Calculated properties

HSE06 gives C12H10CuIN6 (P-1, no. 2) a calculated energy gap of 2.27 eV.
HSE06 gives SnPt3S8 (C2/m, no. 12) (+2.4% biaxial strain in the (100) plane) a calculated energy gap of 1.14 eV.
HSE06 predicts that YInS2 (C2/m) has a calculated energy gap of 1.13 eV.
HSE06+D3 gives ordered Sr0.5Ca0.5In2SbAs (P21/m, no. 11) a calculated energy gap of 0.67 eV.
HSE06 gives palladium pyrophosphate (C2/c, no. 15) a calculated energy gap of 2.87 eV.
B3LYP gives delta-TaNO (-0.75% biaxial strain in the (001) plane) a calculated energy gap of 2.60 eV. In experiments on unstrained TaNO (P21/c), the band gap is 2.29 eV.
HSE06 predicts that SrCaAu2As2 (P-3m1) has a calculated energy gap of 0.00 eV.
HISS gives RuSn2 (I4/mcm) a calculated energy gap of 0.00 eV.
GW (G0W0@r2SCAN) gives Mg2HfO4 (C2/m) a calculated energy gap of 6.55 eV.
HSE06 predicts that RbLiBe2Br6 (R-3) has a calculated energy gap of 6.03 eV.
HSE06 gives AgNb3O8 (C2/c) a calculated energy gap of 3.24 eV.
HISS predicts that a (11-20) slab of ordered MgSe0.5Te0.5 (P3m1, no. 156) (8.8 Å film) has a calculated energy gap of 3.77 eV.
HSE06 gives SrCrN2 (P21/c, no. 14) a calculated energy gap of 1.21 eV.
HSE06 predicts that Bi2CuS3 (P-1, no. 2) has a calculated energy gap of 0.67 eV.
r2SCAN+rVV10 gives ordered Na0.5Li0.5SrBr3 (R3, no. 146) a calculated energy gap of 5.15 eV.
HSE06 predicts that RaSr3Pd2O4F4 (P4mm, no. 99) has a calculated energy gap of 0.20 eV.
revM11 gives Y3ScO6 (R3) (+1.6% uniaxial strain along [0001]) a calculated energy gap of 11.68 eV.
PBEsol gives GeSi3 (P-4m2) (on the lattice of SnSi3) a calculated energy gap of 0.41 eV.
r2SCAN predicts that Nb5C2 (C2/c, no. 15) has a calculated energy gap of 0.00 eV.
HSE06 predicts that Ba3GdRu2O9 (P63/mmc) has a calculated energy gap of 1.42 eV.
HSE06 gives LuMn2O5 (Pbam, no. 55) a calculated energy gap of 2.83 eV.
HSE06 gives Li2LaIrH8 (P-3) a calculated energy gap of 2.95 eV.
HSE06 predicts that Li6Co2OF11 (P1, no. 1) has a calculated energy gap of 3.11 eV.
HSE06 predicts that Na2SnZrSe3S (Pm, no. 6) has a calculated energy gap of 0.31 eV.